Calculated properties

[PBEsol, quasi-harmonic to first order] ZrRhBi (space group F-43m): average linear thermal expansion coefficient at room temperature (PBEsol) = 7.8 ×10⁻⁶ K⁻¹, DFT-PBEsol average linear TEC in the range 300–1000 K = 8.1 ×10⁻⁶ K⁻¹, GGA-PBEsol mean Grüneisen coefficient at room temperature = 1.72
[PBEsol, quasi-harmonic to first order] antifluorite Be2C: average linear thermal expansion coefficient at room temperature (PBEsol) = 7.0 ×10⁻⁶ K⁻¹, DFT-PBEsol average linear TEC in the range 300–1000 K = 11.0 ×10⁻⁶ K⁻¹, GGA-PBEsol mean Grüneisen coefficient at room temperature = 1.31, PBEsol thermal pressure coefficient at room temperature = 4.15 MPa/K [measured: linear thermal expansion coefficient 10.5 10⁻⁶/K (cubic)]
[PBEsol, quasi-harmonic to first order] Ti5Si3N (space group P63/mcm): average linear thermal expansion coefficient at room temperature (PBEsol) = 8.2 ×10⁻⁶ K⁻¹, DFT-PBEsol average linear TEC in the range 300–1000 K = 9.4 ×10⁻⁶ K⁻¹, GGA-PBEsol mean Grüneisen coefficient at room temperature = 1.57, PBEsol thermal pressure coefficient at room temperature = 4.12 MPa/K
[PBEsol, quasi-harmonic to first order] Zr3C2 (space group R-3c): average linear thermal expansion coefficient at room temperature (PBEsol) = 5.7 ×10⁻⁶ K⁻¹, DFT-PBEsol average linear TEC in the range 300–1000 K = 6.8 ×10⁻⁶ K⁻¹, GGA-PBEsol mean Grüneisen coefficient at room temperature = 1.38, PBEsol thermal pressure coefficient at room temperature = 3.12 MPa/K
[PBEsol, quasi-harmonic to first order] Nd4Cu3Sb4As4 (space group P-42m): average linear thermal expansion coefficient at room temperature (PBEsol) = 12.9 ×10⁻⁶ K⁻¹, DFT-PBEsol average linear TEC in the range 300–1000 K = 13.2 ×10⁻⁶ K⁻¹, GGA-PBEsol mean Grüneisen coefficient at room temperature = 1.69, PBEsol thermal pressure coefficient at room temperature = 3.04 MPa/K
[PBEsol, quasi-harmonic to first order] LaB2C2 (space group P4/mbm): average linear thermal expansion coefficient at room temperature (PBEsol) = 5.2 ×10⁻⁶ K⁻¹, DFT-PBEsol average linear TEC in the range 300–1000 K = 6.6 ×10⁻⁶ K⁻¹, GGA-PBEsol mean Grüneisen coefficient at room temperature = 1.13
[PBEsol, quasi-harmonic to first order] PrPd2Hg4Tl3 (space group I4/mmm): average linear thermal expansion coefficient at room temperature (PBEsol) = 18.3 ×10⁻⁶ K⁻¹, GGA-PBEsol mean Grüneisen coefficient at room temperature = 2.10, PBEsol thermal pressure coefficient at room temperature = 3.67 MPa/K
[PBEsol, quasi-harmonic to first order] Hf3Nb2Ge3C (space group P63/mcm): average linear thermal expansion coefficient at room temperature (PBEsol) = 7.1 ×10⁻⁶ K⁻¹, DFT-PBEsol average linear TEC in the range 300–1000 K = 7.6 ×10⁻⁶ K⁻¹, GGA-PBEsol mean Grüneisen coefficient at room temperature = 1.60, PBEsol thermal pressure coefficient at room temperature = 3.76 MPa/K